DFT results

r²SCAN predicts that La2Ni15Cu2 in R-3m, rhombohedral has a total spin moment of 6.83 μB per formula unit.

r2SCAN+rVV10 predicts that BaHg3Sc2Ru2O12 in Pn-3 has a total spin moment of 0.00 μB per formula unit.

PBEsol+SOC predicts that Nb2CoSb in P2_1/m, monoclinic (remark: another spin order may be lower) has a total spin moment of 0.85 μB per formula unit.

r²SCAN predicts that EuAu2(SO4)4 in C2/m, monoclinic has a total spin moment of 7.00 μB per formula unit.